Calculated properties

According to HSE06+SOC, conduction electrons in ordered Ba0.5Sr0.5O2 (C2/m) has a thermoelectric power at 300 K and a carrier density of 1e+18 cm⁻³ of -489 μV/K, a thermoelectric power at 300 K and a carrier density of 1e+19 cm⁻³ of -293 μV/K, a thermoelectric power at 300 K and a carrier density of 1e+20 cm⁻³ of -119 μV/K and a thermoelectric power at 300 K and a carrier density of 1e+21 cm⁻³ of -72 μV/K.
At the r2SCAN+SOC level, mobile holes (h⁺) in N2SSr4 (Cmcm) (remark: The undoped crystal's own electrons and holes change the coefficient by 10 μV/K or more up to 10¹⁹ per cm³ at 900 K, and the second set's often at heavier doping and lower temperature too. Those values, of which some even have their sign reversed, hang on the gap, and on giving electrons and holes the same relaxation time. r2SCAN usually makes a gap too narrow. HSE06 gives these bands a gap of 1.32 eV) shows a thermoelectric power at 300 K and a carrier density of 1e+18 cm⁻³ of 555 μV/K, a thermoelectric power at 300 K and a carrier density of 1e+19 cm⁻³ of 358 μV/K, a thermoelectric power at 300 K and a carrier density of 1e+20 cm⁻³ of 173 μV/K and a thermoelectric power at 300 K and a carrier density of 1e+21 cm⁻³ of 64 μV/K.